Calculated properties

r²SCAN predicts that Hf1 Pd14 Zn1 (No. 123) has a density of states at the Fermi energy including spin-orbit interaction of 0.86 per eV per atom.